{"compound": "orthorhombic NbSrO₃F", "space_group": "Cmc2₁, no. 36", "method": "r²SCAN", "total magnetic moment [μB/formula unit]": 0.00}
{"compound": "trigonal TiBa₂SiO₆", "space_group": "P-3m1, no. 164", "method": "r²SCAN", "total magnetic moment [μB/formula unit]": 0.00}
{"compound": "orthorhombic Fe₂C", "space_group": "Pnnm, no. 58", "method": "HSEsol", "total magnetic moment [μB/formula unit]": 4.23}
{"compound": "hexagonal CoFeSi", "space_group": "P6₃/mmc, no. 194", "method": "LDA", "total magnetic moment [μB/formula unit]": 2.02}